Computed values

Calculations on tetragonal PdCu2Ti [P4/mmm] with optB86b-vdW yield a cell volume V (4 atoms) of 54.89 Å³.
With DFT-r2SCAN, we obtain for tetragonal AuTl4Te2I [I4/mcm] a cell volume V of 1081 Å³ and a number of atoms in the cell of 32.
Calculations on monoclinic NiZr4Si4 [C2/m] with DFT-r2SCAN yield a cell volume V (Z = 2) of 300.6 Å³.
With DFT-r2SCAN, we obtain for tetragonal NbAcO4 [I41/a] a cell volume V (24 atoms) of 367.2 Å³ and a volume per atom of 15.30 Å³.
With DFT-r2SCAN, we obtain for monoclinic GaBiAg2Se4 [C2/m] a cell volume V of 359.9 Å³ and a number of formula units Z of 2.
Calculations on cubic ScCa2SbO6 [Fm-3m] with r²SCAN-L yield a cell volume V (Z = 4) of 508.4 Å³ and a volume per atom of 12.71 Å³.
Calculations on cubic V2Al3Pr3O12 [Ia-3d] with DFT-HSE06 yield a cell volume V (Z = 8) of 1946 Å³.
With DFT-r2SCAN, we obtain for monoclinic RuTh2 [C2/m] a cell volume V of 316.3 Å³ and a number of formula units Z of 4.